DFT results

r²SCAN + spin-orbit coupling predicts that hole transport in C<sub>10</sub>H<sub>14</sub>B<sub>2</sub>CdCl<sub>4</sub>N<sub>2</sub>O<sub>4</sub> (P-1) has a 900 K Seebeck coefficient when doped to 1e+18 carriers per cubic centimeter of 769 μV/K, a 900 K Seebeck coefficient when doped to 1e+19 carriers per cubic centimeter of 570 μV/K, a 900 K Seebeck coefficient when doped to 1e+20 carriers per cubic centimeter of 371 μV/K and a 900 K Seebeck coefficient when doped to 1e+21 carriers per cubic centimeter of 167 μV/K.